Calculated properties

Q: What does hybrid DFT (HSE06) give for Sm2Rh6BC (Fm-3m)?
A: The conventional cell volume is 582.6 Å³ and the number of atoms in the cell is 40.

Task: estimate the HSEsol result for Y4In3GaAl8 (I4/mmm).
Answer: cell volume 636.8 Å³, number of formula units Z 2 and volume per atom 19.90 Å³

Q: What does r2SCAN+rVV10 give for ZrNiZnSi2 (I-4m2, tetragonal)?
A: The unit cell volume is 142.2 Å³ and the number of atoms in the cell is 10.

Task: estimate the DFT (PBEsol) result for O3-NaCoO2 (R-3m).
Answer: cell volume (hexagonal axes, Z = 3) 111.3 Å³

Q: What does PET-MAD-S 1.6 (machine-learned potential) give for Au2AlBSe4 (I-4, tetragonal)?
A: The conventional cell volume is 342.1 Å³ and the number of atoms in the cell is 16.

Q: What does DFT (r2SCAN) give for GdCr2Si2 (I4/mmm, tetragonal)?
A: The conventional cell volume is 172.1 Å³ and the number of formula units Z is 2.

Q: What does DFT (LDA) give for face-centered cubic Cu?
A: The unit-cell volume (4 atoms) is 43.54 Å³.

Q: What does SevenNet-0 (machine-learned potential) give for NiBi2 (C2/m)?
A: The cell volume is 287.3 Å³, the number of atoms in the cell is 12 and the volume per atom is 23.94 Å³.